formula; space group; system; functional; remark; result
tetragonal ordered In0.6Ga0.4P; I-4m2, no. 119; (100) slab, 4.0 Å slab; v2-sregTM; -; surface ionization energy 5.44 eV
WSTe; -; two-dimensional crystal; r2SCAN+rVV10; doubtful; ionization energy 5.93 eV
orthorhombic Ba2TaO5; Pnma, no. 62; (101) slab, top layer 2 O, then Ba, from the bulk band edges; r²SCAN; -; surface ionization energy 5.46 eV
AuAlS2; R-3m; (01-12) surface; r2SCAN+rVV10; -; surface ionization energy 6.28 eV
orthorhombic BaSrMnSe3; Pnma, no. 62; (100) slab, top layer Ba, then Se, from the bulk band edges; r2SCAN+rVV10; -; surface ionization energy 4.26 eV
SiS2; -; sheet, two layers, parallel, S over S; DFT-LDA; -; ionization energy 6.59 eV
tetragonal Zr2Ni2GaBi; I-42d, no. 122; (101) slab, top layer ZrBi, then Ni and ZrGa, from the bulk band edges; HSE; -; surface ionization energy 4.35 eV
monoclinic Cu2CdSiTe2S2; C2, no. 5; (100) slab, top layer a half layer of Cu, then Te, from the bulk band edges; HSE; -; surface ionization energy 5.08 eV